First-principles data

| Compound | Space group | Theory | Principal index of refraction at λ = 589 nm with vibration direction 47° from c | RI at 589 nm (along b) | Refractive index at 589 nm for light polarized at 28° to a |
|---|---|---|---|---|---|
| Na2CaPuSe4 | P2/m | r2SCAN+rVV10 shifted to the HSE06 gap | 2.43 | 2.96 | 3.46 |